Computed values

r2SCAN with HSE06 band edges run on beta-strontium cyanamide in R-3m, no. 166, N-site Si (remark: further charges may be stable) finished: zero-phonon line (ZPL) for hole capture at q = -1 = 2.55 eV, lattice relaxation energy for hole capture by the -1 charge state = 0.80 eV, mean phonon energy of the q → q + 1 hole-capture transition with q = -1 = 63 meV, classical barrier height E_b for nonradiative h⁺ capture at q = -1 = 0.97 eV, PL peak position for radiative hole capture by the -1 charge state = 1.75 eV, emission bandwidth at 300 K for hole capture by a center of charge -1 = 0.58 eV
rev-vdW-DF2 run on Au1 Ga2 Sc4 Zn1 in R-3m, no. 166, Zn-site Cd, 1 in 4 (remark: doubtful: it includes the strain energy of another functional's geometry) finished: substitutional energy = 0.32 eV
hybrid DFT (HSE06) run on Cl5 Ga1 Na4 in C2/m, no. 12 finished: average volume per atom = 23.8 Å3/atom
DFT (r2SCAN) run on Co1 Ni2 Te2 in Ibam, no. 72 finished: volume-specific absorption cross-section σ_abs/V of a small sphere in H₂O (400–700 nm) = 19 μm²/μm³, volume-specific absorption cross-section σ_abs/V of a small sphere in H₂O (700–1350 nm) = 4.7 μm²/μm³
DFT (r2SCAN) run on Be2 S1 Se4 Zn3 in R3m, no. 160 finished: formation energy = -0.88 eV per atom
DFT (r2SCAN) run on In4 Pd3 Rh1 in P4/mmm, no. 123 finished: average volume per atom = 17.2 Å3/atom
HSE06+D3 run on carbon subsulfide in Cmce, no. 64 (remark: without LO-TO splitting) finished: highest Γ-point phonon frequency = 2233 cm⁻¹
hybrid DFT (HSE06) run on Ag2 O7 Pt2 in Fd-3m, no. 227 finished: largest sphere-integrated O moment magnitude = 0.25 μB, largest sphere-integrated Pt moment magnitude = 0.20 μB, largest sphere-integrated Ag moment magnitude = 0.11 μB
MACE-MPA-0 (machine-learned potential) run on Ag2 Ba1 Pt3 in P6/mmm, no. 191, on the lattice of BaPt3Cu2 finished: lowest ω_opt(Γ) (< 0 if imaginary) = 65.98 cm⁻¹
hybrid DFT (HSE06) run on As1 Cu1 V1 in P4/nmm, no. 129 finished: average volume per atom = 14.1 Å3/atom
DFT (r2SCAN) run on Au3 Ba1 Ga4 in P4/mmm, no. 123 finished: interband imaginary permittivity ε″ at 3 eV = 7.6, interband imaginary permittivity ε″ at 5 eV = 4.5
DFT-PBEsol run on Ba1 H6 Ir1 in R-3m, no. 166 finished: lowest ω_opt(Γ) (< 0 if imaginary) = -1342 cm⁻¹
AM05 run on Cl6 Cs2 K1 Mo1 in Fm-3m, no. 225 finished: formation energy = -1.51 eV per atom
DFT (r2SCAN) run on Bi1 Ca6 In5 in Cmmm, no. 65 finished: Drude plasma energy ħΩ_p = 3.92 eV, square root of the mean-square Fermi velocity = 7.50 ×10⁵ m/s, electrical resistivity times electron MFP = 25.4 ×10⁻¹⁶ Ω m², plasma frequency along the direction where it is lowest = 3.52 eV, ω_p,max = 4.52 eV, ρ_0λ along the best axis = 20.0 ×10⁻¹⁶ Ω m²
r2SCAN+rVV10 run on C15H14N4O4 in P-1 finished: energy spacing of the two uppermost valence bands = 0.22 eV
DFT (r2SCAN) run on Hf1 K2 O6 W1 in Fm-3m, no. 225 finished: lattice thermal conductivity at 300 K, averaged over x, y and z = 11.80 W/(m·K), mean phonon thermal conductivity κ_ph at 300 K, excluding phonon-isotope scattering = 11.93 W/(m·K)
r2SCAN + SOC run on As4 Ni2 Pd2 Ti2 Zr1 in Pm, no. 6, p-type transport (remark: The undoped crystal's own electrons and holes change the coefficient by 10 μV/K or more up to 10²⁰ per cm³ at 300 K, up to 10²¹ at 600 K and up to 10²¹ at 900 K, and the second set's often at heavier doping and lower temperature too. Those values, of which some even have their sign reversed, hang on the overlap, and on giving electrons and holes the same relaxation time. r2SCAN can close a real gap. HSE06 gives these bands no gap) finished: absolute Seebeck coefficient S(T = 900 K) at doping level N = 1e+18 cm⁻³ = 3 uV/K, absolute Seebeck coefficient S(T = 900 K) at doping level N = 1e+19 cm⁻³ = 3 uV/K, absolute Seebeck coefficient S(T = 900 K) at doping level N = 1e+20 cm⁻³ = 6 uV/K, absolute Seebeck coefficient S(T = 900 K) at doping level N = 1e+21 cm⁻³ = 30 uV/K
hybrid DFT (HSE06) run on amorphous ZrO2, interstitial Ru, mean over sites (remark: this method failed its lab check; a learned potential made the glass) finished: trap level E_t − E_v (+4/+3) = 1.62 eV, trap depth E_c − E_t (+4/+3) = 3.59 eV, trap level E_t − E_v (+3/+2) = 2.29 eV, trap depth E_c − E_t (+3/+2) = 2.92 eV, trap level E_t − E_v (+2/+1) = 3.38 eV, trap depth E_c − E_t (+2/+1) = 1.83 eV
DFT (r2SCAN) run on Ca1 In1 Zn2 in Pmma, no. 51 finished: D(E_F) = 0.33 per eV per atom
DFT (r2SCAN) run on Zr2MoAl in P4/mmm finished: D(E_F) = 0.57 per eV per atom
r2SCAN+U run on Fe2 O5 Sr3 in Immm, no. 71 finished: elastic constant C44 = 98.0 GPa, elastic constant C55 = 45.0 GPa, elastic constant C66 = 49.0 GPa
hybrid DFT (HSE06) run on Ga1 Li1 Na2 P2 in Cmce, no. 64 finished: calculated electronic band gap = 2.22 eV
r2SCAN+rVV10 run on cubic magnesium aluminate (111) grown on foordite tin niobate (100) finished: ideal work of separation (W_sep) = 2.57 J/m2, minimum interfacial distance = 1.72 Å, interfacial dipole = -2.30 eV
DFT (r2SCAN) run on O5 Pa1 Tc1 in C2/c, no. 15 finished: magnitude of the Tc spin magnetic moment with spin-orbit coupling = 1.09 μB, total spin mag. moment incl. SO coupling = 1.99 μB per formula unit
DFT-PBEsol run on Bi1 Cl2 O4 Pb1 Sb1 Sn1 in Amm2, no. 38, 1 + 1 superlattice finished: hole conductivity effective mass (directional harmonic mean) = 1.903 m₀
DFT (r2SCAN) run on Ir3 Y1 Zr2 in P4/mmm, no. 123 finished: interband imaginary permittivity ε″ at 0.5 eV = 59, interband imaginary permittivity ε″ at 0.75 eV = 41, interband imaginary permittivity ε″ at 1 eV = 30, interband imaginary permittivity ε″ at 1.25 eV = 26, interband imaginary permittivity ε″ at 1.5 eV = 21, interband imaginary permittivity ε″ at 2 eV = 16
r2SCAN+rVV10 with HSE06 band edges run on zirconium molybdate in C2/m, no. 12, Zr on the Mo site finished: number of unpaired electrons per defect of charge +4 = 2, number of unpaired electrons per defect of charge +3 = 1, number of unpaired electrons per defect of charge +2 = 0.00, number of unpaired electrons per defect of charge +1 = 1, number of unpaired electrons per defect of charge -2 = 0.00
DFT (r2SCAN) run on K2MnH9 in P-62m finished: m_h (∥ ab) = 10 m₀, hole eff. mass (c direction) = 3.6 m₀
DFT (r2SCAN) run on YPt4Au in F-43m finished: electron–phonon coupling constant λ = 0.56, percentage of the electron-phonon coupling constant λ from the three lowest branches = 52 %, T_c = 0.80 K, T_c (anisotropic) = 0.84 K, McMillan T_c = 0.94 K, Allen-Dynes superconducting critical temperature = 0.96 K
DFT (r2SCAN) run on Cd1 Se1 Sn1 Te1 in P4/mmm, no. 123, at 2 GPa finished: average volume per atom = 26.7 Å3/atom
r2SCAN+rVV10 run on NaMgScCl6 in P-31c finished: Pugh's ductility index (B/G) = 1.98, v_l = 4.44 km s⁻¹, transverse elastic wave velocity v_t = 2.44 km s⁻¹, average sound velocity = 2.72 km s⁻¹, Debye temperature (Θ_D) = 282 K, amorphous limit of the lattice thermal conductivity = 0.63 W/(m·K)
SevenNet-0 (machine-learned potential) run on Fe7Pt in Im-3m finished: lowest ω_opt(Γ) (< 0 if imaginary) = -67.74 cm⁻¹